Computed values

With the Bethe-Salpeter equation (on r2SCAN's bands), we obtain for LiSi₂N₃ [Cmc2₁] (gap: G0W0) a Bethe-Salpeter binding energy Eb of the first singlet exciton of 0.764 eV, a total oscillator strength f_tot of the first bright exciton of 0.24 per nm³, a lowest bright exciton oscillator strength for optimally polarised light of 0.7 per nm³ and an energy of the lowest singlet exciton relative to the lowest triplet of 230.3 meV. With the Bethe-Salpeter equation (on r2SCAN's bands), we obtain for α-calcium pentafluoroaluminate a Bethe-Salpeter binding energy Eb of the first singlet exciton of 1.797 eV, an energy of the lowest singlet exciton relative to the lowest triplet of 232.0 meV, a lowest bright exciton oscillator strength for optimally polarised light of 6.9 per nm³, a total oscillator strength f_tot of the first bright exciton of 2.31 per nm³, an energy difference ΔE between the first non-dark singlet state and the lowest singlet state of 291 meV and a splitting between the lowest singlet and the lowest bright exciton of 291 meV. Calculations on Ta₂O₅ (tantalum pentoxide) [C2] with the Bethe-Salpeter equation (on r2SCAN's bands) yield a Bethe-Salpeter binding energy Eb of the first singlet exciton of 0.578 eV, an energy of the lowest singlet exciton relative to the lowest triplet of 51.3 meV, a lowest bright exciton oscillator strength for optimally polarised light of 2.0 per nm³, a total oscillator strength f_tot of the first bright exciton of 0.68 per nm³, an energy difference ΔE between the first non-dark singlet state and the lowest singlet state of 0.000 meV and a splitting between the lowest singlet and the lowest bright exciton of 0.000 meV. With the Bethe-Salpeter equation (on r2SCAN's bands), we obtain for NaDy2NbO6 [P21/c] (gap: G0W0) a Bethe-Salpeter binding energy Eb of the first singlet exciton of 1.313 eV, a splitting between the lowest singlet and the lowest bright exciton of 220 meV, an energy difference ΔE between the first non-dark singlet state and the lowest singlet state of 220 meV, a total oscillator strength f_tot of the first bright exciton of 0.21 per nm³, a lowest bright exciton oscillator strength for optimally polarised light of 0.6 per nm³ and an energy of the lowest singlet exciton relative to the lowest triplet of 288.5 meV. With the Bethe-Salpeter equation (on r2SCAN's bands), we obtain for PbHf₂₄Si₇O₆₄ [P4̄2m] (gap: HSE06) a Bethe-Salpeter binding energy Eb of the first singlet exciton of 0.634 eV and an energy of the lowest singlet exciton relative to the lowest triplet of 277.7 meV.